Formula & Space group & Case & Method & Remark & Result \\
\hline
Y$_{3}$Ga$_{4}$Al$_{2}$ & No. 12 & - & r2SCAN & - & mean Bader charge (Y) 1.62 e; mean Bader charge (Ga) -1.60 e; mean Bader charge (Al) 0.77 e \\
SrP2TeO8 & P21/c & - & r2SCAN & - & electrons per atom (filled shells, O 2p) 5.0; band centre from the valence band top (filled shells, O 2p) -2.78 eV \\
WMo2Se2S4 & P3m1 & - & r2SCAN+rVV10 & - & gap slope with pressure 49.1 meV/GPa; calculated gap slope with log volume -1.78 eV; calculated least direct gap slope with log volume -1.78 eV; hydrostatic bulk modulus 36.2 GPa \\
Ba$_{4}$Au$_{2}$N & No. 11 & - & r2SCAN & - & states at Fermi level with spin-orbit coupling 0.62 per eV per atom \\
H$_{2}$InBr$_{5}$ & No. 1 & - & AFQMC & - & cohesive energy 2.387 eV/atom \\
TiTa$_{2}$Nb$_{3}$ & No. 12 & - & r2SCAN & - & volume 17.8 Å³/atom \\
IrZnSr3O6 & #15 & - & r2SCAN shifted to the HSE06 gap & - & refractive index at 589 nm (at 42° from a) 1.20; refractive index at 589 nm (along b) 1.48; refractive index at 589 nm (at 39° from c) 1.46 \\
La$_{2}$Co$_{3}$IrP$_{4}$ & No. 115 & - & r2SCAN+SOC & - & magnetic anisotropy constant 1.23 MJ/m³; magnetic anisotropy energy 1.2 meV per magnetic atom \\
Y$_{4}$Au$_{3}$Si & No. 25 & - & r2SCAN & - & resistivity times mean free path along worst axis 116 ×10⁻¹⁶ Ω m² \\
AuAlTe$_{2}$ & No. 84 & - & r2SCAN+rVV10 & - & gap slope with pressure -281 meV/GPa; calculated gap slope with log volume 4.09 eV; calculated least direct gap slope with log volume 2.44 eV; hydrostatic bulk modulus 14.6 GPa \\
LiGa$_{3}$As$_{2}$Te$_{2}$ & No. 115 & - & HSE06 & - & calculated smallest direct gap 1.388 eV \\
Ca$_{2}$BiSbO$_{6}$ & No. 11 & - & r2SCAN & - & quadrupole coupling size (Sb) 284 MHz; highest NQR line (Sb) 85.3 MHz \\
Sr$_{2}$Pt$_{7}$AlP$_{3}$ & No. 119 & - & r2SCAN & - & bulk modulus 157 GPa \\
MgGa$_{2}$SiO$_{6}$ & No. 14 & - & r2SCAN & - & volume 10.3 Å³/atom \\
BaCa$_{5}$Te$_{6}$ & No. 12 & interstitial hydrogen, in the growth that favours it most & r2SCAN+rVV10 with HSE06 band edges & - & formation energy with Fermi level in mid gap 1.99 eV \\
RuNi$_{4}$Ag$_{3}$ & No. 1 & - & BEEF-vdW & - & density of states within about 0.4 eV of the Fermi level 1.307 states/eV per atom; spin polarisation near the Fermi level -43.09 %; largest spin moment on one atom 0.606 μB \\
Ag$_{3}$PSe$_{4}$ & No. 31 & - & r2SCAN & - & lowest optical phonon at the zone centre (negative if imaginary) 17.62 cm⁻¹ \\
TlAgPuTe$_{3}$ & No. 63 & - & r2SCAN+rVV10 & - & distance to the next valence band of its spin 0.00 eV \\
Ni$_{6}$Ge$_{2}$Si & No. 189 & - & r2SCAN & metallic, and in good metals electrons carry most of the heat & electronic thermal conductivity by Wiedemann Franz at 300 K (PBEsol) 44 W/(m K); bulk over shear modulus 3.40; longitudinal sound speed 5.56 km/s; transverse sound speed 2.55 km/s; mean sound speed 2.88 km/s; Debye temperature 379 K; minimum lattice thermal conductivity 1.2 W/(m K) \\
NbMn2Ga & Fm-3m & no spin & r2SCAN & - & volume 13.0 Å³/atom \\
VCoSi in contact with SiGe(001) & - & - & r2SCAN & - & interface energy 1.52 J/m² \\
Pm-3m Ca$_{3}$PN(110)/I-42d CuInS$_{2}$(110) interface & - & - & r2SCAN+rVV10 with HSE06 band edges & - & valence offset (film less substrate) 0.618 eV; conduction offset (film less substrate) 1.05 eV \\
wolframite-type scandium tantalate & No. 13 & - & an optimally tuned hybrid with spin-orbit coupling & - & calculated band gap 6.43 eV \\
ZrTiSi2 & Pmm2 & - & PET-MAD-S 1.6 (machine-learned potential) & without LO-TO splitting & highest zone-center phonon 386 cm-1 \\